Simulation summary

Crystal; Space group; Functional; Remark; r2SCAN activation energy for dissociation of adsorbed CO2 [eV]; Dissociative adsorption barrier of gas-phase CO2 (r2SCAN) [eV]; r2SCAN transition-state energy for CO2 dissociation [eV]
tetragonal Y-In-Sn compound YIn2Sn (111) surface; P4/mmm; DFT (r2SCAN); on (111), C next to In, O to In and Y; 0.79; 0.467; 0.47